Q: What does r2SCAN+rVV10 give for amorphous Al₂O₃–SiO₂–ZrO₂ (57.5 mol% Al₂O₃, 25.2 mol% SiO₂, 17.3 mol% ZrO₂) (remark: a learned potential made the glass)?
A: The harmonic cV at 500 K is 0.903 kJ/(kg K) and the harmonic cV at 600 K is 0.952 kJ/(kg K).